DFT results

| Compound | Space group | Functional | Result |
|---|---|---|---|
| Na5HgF8 | I-4 | HSE06 hybrid DFT | computed least direct gap 1.76 eV; computed band gap with spin-orbit coupling 1.72 eV |
| Rb2Na3CuAs2 | P6_3/mmc | HSE06 hybrid DFT | computed least direct gap 0.83 eV; computed band gap with spin-orbit coupling 0.76 eV |
| La2ZnHfO6 | R-3 | HSE06 hybrid DFT | computed least direct gap 5.98 eV; computed band gap with spin-orbit coupling 5.93 eV; computed least direct gap with spin-orbit coupling 5.95 eV |
| C12H16N2O | P-1 | HSE06 hybrid DFT | computed least direct gap 3.78 eV; computed band gap with spin-orbit coupling 3.75 eV |